{"compound": "Cs2FrI2Br", "space_group": "Cm, No. 8", "method": "DFT (PBEsol)", "V/N [A^3/atom]": 53}
{"compound": "ZrCu7In5", "space_group": "Imm2", "method": "r2SCAN meta-GGA", "interband contribution to ε2 at 3 eV": 21, "interband contribution to ε2 at 5 eV": 6.6}
{"compound": "β-TiH2P2O8", "method": "r2SCAN+rVV10", "stiffness coefficient c46 [GPa]": -2.3}
{"compound": "In4Pd2Tm5", "space_group": "Pbam, No. 55", "method": "r2SCAN meta-GGA", "5p-projected electron count per In site in the occupied bands": 2.3, "occupied In 5p band centre relative to EF [eV]": -2.37}